{"compound": "InP", "system": "P_{In}-Zn_{In} pair", "method": "r2SCAN meta-GGA", "lowest energy found at a separation of 5.91 Å relative to the nearest-neighbor pair (charge state +1) [eV]": 0.12}
{"compound": "alpha-quartz SiO2", "space_group": "P3_221", "system": "N_{O}-Zr_{Si} pair", "method": "r2SCAN meta-GGA", "lowest energy found at a separation of 3.53 Å relative to the nearest-neighbor pair (charge state -1) [eV]": -0.61, "lowest energy found at a separation of 3.62 Å relative to the nearest-neighbor pair (charge state -1) [eV]": -0.88}